First-principles data

HSE06+D3 predicts that Na2PtSe2 in Cmc21 has a volume of the unit cell of 415.4 Å³ and a number of atoms in the cell of 20.
PBE+D3(BJ) gives CuO2Sn in #99 a volume of the unit cell of 62.22 Å³, a number of formula units Z of 1 and a volume per atom of 15.55 Å³.
HSE06+D3 predicts that Sn25Sb2S51 in P3 has a volume of the unit cell of 1707 Å³ and a number of formula units Z of 1.
DFT-r2SCAN gives hcp aluminum a volume of the unit cell of 32.02 Å³ and a number of atoms in the cell of 2.
DFT (LDA) predicts that rock-salt AgF in Fm-3m has a volume of the unit cell (8 atoms) of 110.0 Å³.
DFT-r2SCAN predicts that BaSb2 in #11 has a volume of the unit cell of 217.3 Å³ and a number of atoms in the cell of 6.
DFT-PBEsol predicts that MgZnGa in P63/mmc has a volume of the unit cell of 103.0 Å³, a number of formula units Z of 2 and a volume per atom of 17.16 Å³.
DFT-r2SCAN gives MgIr2 in P63/mmc a volume of the unit cell (12 atoms) of 193.9 Å³ and a volume per atom of 16.16 Å³.
DFT-HSE06 predicts that Ga2Al5P4Sb3 in R3m has a volume of the unit cell (hexagonal axes) of 1008 Å³ and a number of formula units Z of 3.
DFT-r2SCAN gives ScSn4Y2Zr in #8 a volume of the unit cell (Z = 2) of 406.7 Å³ and a volume per atom of 25.42 Å³.
DFT-PBE predicts that barium fluoride in #11 has a volume of the unit cell (Z = 6) of 341.1 Å³ and a volume per atom of 18.95 Å³.
DFT-PBEsol predicts that BaCu2 in #227 has a volume of the unit cell (24 atoms) of 477.9 Å³.